Simulation summary

Formula  Symmetry  Case  Method  Remark  Result
cubic La31Ti  Pm-3m  -  DFT (r2SCAN)  -  density 6.07 g/cc; cohesive energy (E_coh) 3.93 eV per atom; DOS at the Fermi level 1.21 per eV per atom
rhombohedral Bi2Ge3Te6  R3m  600 K  r²SCAN+rVV10  -  cubic-to-harmonic force ratio in percent at classical thermal displacements 29; Γ_4ph as a percentage of Γ_total for heat-carrying phonons 20; percentage contribution of tunneling to thermal conductivity 19
fcc gold  -  ε_biax = -1.5% in the (111) plane  DFT-PBEsol  -  product of resistivity and electron mean free path in the ab plane 8.261 10⁻¹⁶ Ω m²; c-axis resistivity scaling figure of merit (ρ_0λ) 8.486 10⁻¹⁶ Ω m²; average of the two in-plane principal stresses (tension taken as positive) -3.017 GPa
tetragonal Nb3IrNi2  P4/mmm  -  PET-OMat-S (machine-learned potential)  -  wavenumber of the lowest-lying optical phonon at the Brillouin zone centre (negative if imaginary) 77.04 cm⁻¹
Ho3InN  Pm-3m  -  DFT (r2SCAN)  -  formation enthalpy -1.21 eV per atom
ZrSnSe3S  Pmn21  -  r²SCAN+rVV10  -  vacuum level difference between the two sides of the monolayer 0.03 eV; layer thickness z_max − z_min from atomic coordinates 3.20 angstrom; lattice strain on going from bulk to free-standing monolayer 0.0 %; layer-to-layer distance in the crystal 6.22 angstrom; minimum interatomic separation between neighbouring layers 3.76 angstrom
tetragonal GdTeCl  P4/nmm  -  SevenNet-l3i5 (machine-learned potential)  -  wavenumber of the lowest-lying optical phonon at the Brillouin zone centre (negative if imaginary) 40.46 cm⁻¹
trigonal Zn2PbAs2  P-3m1  -  DFT (r2SCAN)  -  optical reflectivity R at 450 nm 65 %; optical reflectivity R at 550 nm 56 %; optical reflectivity R at 633 nm 56 %; optical reflectivity R at 650 nm 56 %
tetragonal Pb2TiTaO6  P4/mmm  -  MACE-MPA-0 (machine-learned potential)  -  wavenumber of the lowest-lying optical phonon at the Brillouin zone centre (negative if imaginary) -36.30 cm⁻¹
trigonal AcCuTeO6  P312  applied [11-20]–[0001] shear of +3.6%  AM05  -  largest atomic spin magnetic moment 0.871 Bohr magnetons; strain energy E_s 3.252 meV atom⁻¹; τ 2.112 GPa
SrTiO3  -  Co migration by the interstitial mechanism, tetragonal, charge +2, unpaired electrons: 1  RPA+ on r²SCAN's orbitals  The search reached its limit of time before it had tried every likely hop, so a lower path is likelier than usual; If the spin changes on the way, to 3 unpaired electrons, the barrier in r2SCAN could be as low as 1.56 eV; If the spin changes on the way, to 3 unpaired electrons, the barrier in HSE06 could be as low as 1.48 eV; this method missed its lab check  activation energy for 3D migration 1.86 eV
NbIr3 (100) (Pm-3m) on TaN (100) (Fm-3m)  -  -  r²SCAN+rVV10  -  interface separation energy 4.33 J m-2; d_min (film–substrate) 2.40 angstrom; work function difference (NbIr3 minus TaN) 1.95 eV
orthorhombic Li7B18Cl  Amm2  -  hybrid DFT (HSE06)  -  calculated smallest direct band-gap energy E_g,dir 1.91 eV; calculated band gap including spin-orbit coupling 1.91 eV
YAl3N4  Cm  Sm on Y's site  r²SCAN with HSE06 band edges  4f levels left out  E(+/0) - E_VBM 0.37 eV; E_CBM - E(+/0) 3.34 eV
tetragonal YIr2Al9  I41/amd  -  DFT (r2SCAN)  -  (ρλ)_max (worst transport axis) 41.6 ×10⁻¹⁶ Ω m²
Ba5CaGa2O2  I4/mmm  -  vdW-DF3-opt1  -  calculated band-gap energy 0.00 eV
monoclinic C5H4MgN2O5  P21  -  r²SCAN+rVV10  -  C 2p orbital occupancy per atom 2.3; occupied C 2p band centre relative to the VBM -5.53 eV; O 2p orbital occupancy per atom 4.9; occupied O 2p band centre relative to the VBM -3.33 eV; N 2p orbital occupancy per atom 3.7; occupied N 2p band centre relative to the VBM -4.79 eV
P-3m1 TiTe2(0001) on R-3m Bi2Te2Se(0001)  -  -  r²SCAN+rVV10  -  d_min (film–substrate) 3.69 angstrom; potential step due to the interface dipole 0.101 eV
tetragonal TiAgIn2  P4/mmm  -  DFT (r2SCAN)  -  density of states at the Fermi level 0.33 per eV per atom
AgMgRuF6  P-31c  -  DFT (r2SCAN)  -  Ag-projected ⟨ω_ph⟩ 85 cm⁻¹; Mg-projected ⟨ω_ph⟩ 325 cm⁻¹; Ru-projected ⟨ω_ph⟩ 240 cm⁻¹; F-projected ⟨ω_ph⟩ 293 cm⁻¹
orthorhombic ZrO2 (zirconia)  Pca21  aluminum substitutional on zirconium (Al_Zr)  r²SCAN with HSE06 band edges  further charges may be stable  E(+/-) - E_VBM 1.22 eV; E_CBM - E(+/-) 4.27 eV
monoclinic MnPt4Cu  P21/m  -  DFT (r2SCAN)  -  Mn 3d orbital occupancy per atom 5.5; centroid of the occupied Mn 3d PDOS (E_F = 0) -2.98 eV; Pt 5d orbital occupancy per atom 9.0; centroid of the occupied Pt 5d PDOS (E_F = 0) -3.38 eV; Cu 3d orbital occupancy per atom 9.7; centroid of the occupied Cu 3d PDOS (E_F = 0) -2.40 eV
GaAl4P2As3  I-4m2  (100) surface, 4.0 Å film  r²SCAN+rVV10  -  E_vac − E_VBM 5.88 eV
TiO2–Nb2O5–HfO2 glass (76.2 mol% TiO2, 10.5 mol% Nb2O5, 13.3 mol% HfO2)  -  -  r²SCAN+rVV10  a learned potential made the glass  harmonic c_V at 100 K 0.199 J/g·K; harmonic c_V at 150 K 0.318 J/g·K; harmonic c_V at 200 K 0.411 J/g·K; harmonic c_V at 250 K 0.482 J/g·K; harmonic c_V at 300 K 0.535 J/g·K; harmonic c_V at 400 K 0.603 J/g·K
tetragonal Sr2K2NiO2Se2  I4/mmm  -  MACE-MPA-0 (machine-learned potential)  -  wavenumber of the lowest-lying optical phonon at the Brillouin zone centre (negative if imaginary) -120.1 cm⁻¹
rhombohedral Ta3NiH4  R3c  -  DFT (r2SCAN)  -  shear modulus 70 GPa; modulus of elasticity 189 GPa
tetragonal DyRu2Ge2  I4/mmm  -  DFT (r2SCAN)  -  Fermi-level DOS projected onto Dy 5d orbitals (per eV per Dy atom) 0.49; Fermi-level DOS projected onto Ru 4d orbitals (per eV per Ru atom) 0.57; Fermi-level DOS projected onto Ge 4s orbitals (per eV per Ge atom) 0.029; Fermi-level DOS projected onto Ge 4p orbitals (per eV per Ge atom) 0.16
hexagonal Lu4C2SSe  P-6m2  -  DFT-PBEsol  doubtful  resistivity ρ at 300 K 67.9 micro-ohm cm
hexagonal CaGa2Sb2  P63/mmc  -  r²SCAN+rVV10  -  centroid of the occupied Sb 5p PDOS (E_F = 0) -3.17 eV
monoclinic LiTlZnCl4  P21/m  -  r²SCAN+rVV10  -  Li-site V_zz 0.025 ×10²¹ V/m²; quadrupole asymmetry parameter for lithium 0.36; modulus of the lithium nuclear quadrupole coupling e²Qq/h 0.025 MHz; highest Li NQR frequency 0.013 MHz; Tl-site V_zz -3.28 ×10²¹ V/m²; quadrupole asymmetry parameter for thallium 0.69
cubic Ba2Ca6Rh  Fm-3m  -  DFT (r2SCAN)  -  Ba-site V_zz 0.00 ×10²¹ V/m²; Ca-site V_zz -2.00 ×10²¹ V/m²; quadrupole asymmetry parameter for calcium 0.00; modulus of the calcium nuclear quadrupole coupling e²Qq/h 1.97 MHz; highest Ca NQR frequency 0.423 MHz; Rh-site V_zz 0.00 ×10²¹ V/m²
Ba5SrMg4  P4/mmm  (001) surface, ending in Sr over Ba  DFT (r2SCAN)  -  vacuum work function 2.53 eV